With r²SCAN + SOC, we obtain for Rb$_2$PdBr$_4$ in P4/mmm, #123 a spin splitting of the valence band of 0.00 meV, a valence-band spin-splitting constant of 0.00 eV Å, an energy separation of the spin-split conduction bands of 0.00 meV and a SOC-induced spin-splitting parameter α (conduction band) of 0.00 eV Å. With r²SCAN + SOC, we obtain for LiLaOTe in P4/nmm a spin splitting of the valence band of 0.00 meV, a valence-band spin-splitting constant of 0.00 eV Å, an energy separation of the spin-split conduction bands of 0.00 meV and a SOC-induced spin-splitting parameter α (conduction band) of 0.00 eV Å.